Computed values

Compound	Space group	System	Functional	Remark	Result
Na4Al3Ge3O12I	P-43n	at 600 K	r²SCAN	-	lattice heat conductivity 1.5 W m⁻¹ K⁻¹; κL (isotopically pure) 1.5 W m⁻¹ K⁻¹; κph with boundary scattering for 100 nm grains 1.3 W m⁻¹ K⁻¹; lattice thermal diffusivity αL 0.68 mm²/s; volumetric heat capacity at constant volume 2.23 MJ/(m³ K); heat-capacity-weighted anharmonic linewidth (% of frequency) 5.9
BaCa2LaAg4	R-3m, #166	-	r²SCAN	-	minimum La–Ag interatomic distance 3.14 Å; minimum Ca–Ag interatomic distance 3.22 Å; minimum Ba–Ag interatomic distance 3.39 Å
BiIrTe	P213	holes	HSE06 + SOC	-	peak relaxation-time-normalized power factor at 300 K 14 ×10¹⁰ W/(m K² s); peak relaxation-time-normalized power factor at 600 K 40 ×10¹⁰ W/(m K² s); peak relaxation-time-normalized power factor at 900 K 59 ×10¹⁰ W/(m K² s)
F-43m CdTe(110) on Fm-3m Na2S(110)	-	-	r2SCAN+rVV10	-	work of separation W_sep 0.803 J m-2; shortest nearest-neighbour distance across the interface 2.60 Å; interface dipole potential 1.67 eV
FeRhAl2	P4/mmm, #123	-	r²SCAN	-	density ρ 6.83 g/cm³; E_compound − E_competing phases 39 meV/atom; cohesive energy (E_coh) 4.99 eV/atom; N(EF) 0.17 per eV per atom
W7Mo	R-3m	-	r²SCAN	metallic, and in good metals electrons carry most of the heat	bulk-to-shear modulus ratio 2.03; P-wave velocity VP 5.37 km/s; sound velocity vT (shear mode) 2.93 km/s; mean acoustic wave velocity 3.27 km/s; T_Debye 387 K; theoretical minimum κL 0.99 W m⁻¹ K⁻¹
K2ScCl5	Pnma, #62	-	r2SCAN+rVV10	-	volume 26.9 Å³/atom
Y2C–AlGaN2(0001) interface	-	-	r2SCAN with HSE06 band edges	this method failed its lab check	Schottky barrier to the conduction band 1.55 eV; Schottky barrier to the valence band 2.64 eV
Pd7P3	R-3, #148	-	r²SCAN	-	Pd 4d projected DOS at the Fermi level (states/eV per Pd atom) 0.25; P 3p projected DOS at the Fermi level (states/eV per P atom) 0.40
Al3Ni2	Immm	-1% biaxial strain in the (100) plane	r2SCAN+rVV10	-	D(E) averaged from about 0.2 eV below to about 0.2 eV above EF 0.410 states/eV per atom; total energy per atom referenced to zero strain 2.081 meV/atom; average in-plane stress (tensile positive) -2.735 GPa
SrZn3Ag2	P6/mmm, #191	at the lattice parameters of SrAu3Ag2	vdW-DF-cx	-	D(E) averaged from about 0.2 eV below to about 0.2 eV above EF 0.477 states/eV per atom
rock-salt InTe	-	under biaxial strain of -2.4% in the (111) plane	r²SCAN	-	D(E) averaged from about 0.2 eV below to about 0.2 eV above EF 0.457 states/eV per atom; average Fermi velocity 9.758 10⁵ m/s; total energy per atom referenced to zero strain 7.428 meV/atom; average in-plane stress (tensile positive) -1.725 GPa
Al2Sn2S5	Pna21	-	r²SCAN	-	static dielectric constant κ 19.8
BaAl2S2Se2	Cccm, #66	point defect V_Se^0, relative to the pure elements, supercell of 42 atoms	HSE06	-	energy of formation 3.58 eV
Tl2SnO3	Pnma, #62	-	HSE06	-	volume 18.0 Å³/atom
C16H20Cl2FeMnN6O2	P-1, #2	-	r2SCAN+rVV10	-	Cl NQCC (absolute value) 9.80 MHz; highest-frequency Cl NQR line 5.04 MHz